We ran DFT-PBEsol on BaAg3Pb in I4mm and found that its cell volume V is 260.1 Å³ and its number of formula units Z is 2.

We ran DFT (r2SCAN) on MoWSe6 in C2/m and found that its cell volume V is 709.1 Å³ and its number of formula units Z is 4.

When Ni3Cu in Pm-3m is calculated with DFT (r2SCAN), the cell volume V (Z = 1) is 42.76 Å³.

We ran DFT (r2SCAN) on LiCaCoH6 in F-43m and found that its cell volume V (36 atoms) is 307.4 Å³.

When InGa2As2Bi in P3m1 is calculated with DFT-PBE, the cell volume V (Z = 1) is 172.9 Å³.

When IrNi2GaB in P4/mmm is calculated with OFR2, the cell volume V is 58.60 Å³, the number of formula units Z is 1 and the volume per atom is 11.72 Å³.

When Cu2SnSe2Te in Imm2 is calculated with DFT (r2SCAN), the cell volume V (12 atoms) is 299.5 Å³.

When Y3ScO6 in R-3 is calculated with MACE-MPA-0 (machine-learned potential), the cell volume V (hexagonal axes) is 869.7 Å³ and the number of formula units Z is 6.

When Sn2InN in R3m is calculated with DFT-PBEsol, the cell volume V (hexagonal axes) is 244.7 Å³ and the number of formula units Z is 3.

We ran BEEF-vdW on Nb5CuAl4 in P4/mmm and found that its cell volume V (10 atoms) is 165.2 Å³.

When Pb3Si2C3 in P3m1 is calculated with PET-OMat-S (machine-learned potential), the cell volume V (Z = 1) is 154.1 Å³.

When Sc7Ni3P3S5 in Pmm2 is calculated with DFT (r2SCAN), the cell volume V is 625.0 Å³ and the number of formula units Z is 2.

We ran DFT (LDA) on AlP in P-6m2 and found that its cell volume V (Z = 1) is 32.30 Å³.

When Ru2CoAl4 in R-3m is calculated with MACE-MPA-0 (machine-learned potential), the cell volume V (hexagonal axes, Z = 3) is 302.0 Å³.

When MgAgIn2 in I4/mmm is calculated with DFT (r2SCAN), the cell volume V (16 atoms) is 345.3 Å³.

We ran DFT-PBEsol on CdNiF4 in Cmmm and found that its cell volume V (Z = 2) is 156.2 Å³.

We ran DFT (r2SCAN) on ErFe6Ge6 in P6/mmm and found that its cell volume V (13 atoms) is 184.2 Å³.

We ran DFT (r2SCAN) on Ca2Ir4Ge3Si in P-4m2 and found that its cell volume V (10 atoms) is 176.8 Å³ and its volume per atom is 17.68 Å³.

We ran PET-OMat-S (machine-learned potential) on TaFeIrAl in F-43m and found that its cell volume V (Z = 4) is 230.0 Å³.

When Mg2Cu in I4/mcm is calculated with DFT (r2SCAN), the cell volume V (12 atoms) is 212.3 Å³ and the volume per atom is 17.69 Å³.

When BaCaO2 in P-6m2 is calculated with rigid-ion Morse (force field), the cell volume V is 67.52 Å³ and the number of formula units Z is 1.

When AgSb2S3Br in P21/m is calculated with r2SCAN+rVV10, the cell volume V is 344.5 Å³, the number of atoms in the cell is 14 and the volume per atom is 24.61 Å³.

When YZr3 in P4/mmm is calculated with HSE12, the cell volume V is 103.5 Å³ and the number of formula units Z is 1.

We ran DFT-PBE on InGa4AlSb6 in P3m1 and found that its cell volume V is 373.9 Å³ and its number of atoms in the cell is 12.

We ran DFT (LDA) on InHS in P-1 and found that its cell volume V is 120.7 Å³, its number of atoms in the cell is 6 and its volume per atom is 20.12 Å³.

We ran hybrid DFT (HSE06) on CaSnCl4 in C2/m and found that its cell volume V (Z = 2) is 406.3 Å³.

We ran PET-MAD-S 1.6 (machine-learned potential) on Hf5AlPb2 in I4/mcm and found that its cell volume V is 688.0 Å³, its number of formula units Z is 4 and its volume per atom is 21.50 Å³.

When ordered InSe0.75S0.25 in P2/m is calculated with PET-OMAD-S+D3(BJ) (machine-learned potential), the cell volume V (16 atoms) is 428.9 Å³.

When CaSnN2 in P4/nmm is calculated with DFT (r2SCAN), the cell volume V is 125.5 Å³ and the number of formula units Z is 2.

When CaCu2 in P63/mmc is calculated with DFT (r2SCAN), the cell volume V (12 atoms) is 205.8 Å³.

When GdWO4Cl in C2/m is calculated with DFT (r2SCAN), the cell volume V is 502.3 Å³, the number of formula units Z is 4 and the volume per atom is 17.94 Å³.

We ran DFT-PBEsol on ZrSi in Cmmm and found that its cell volume V (Z = 2) is 69.83 Å³.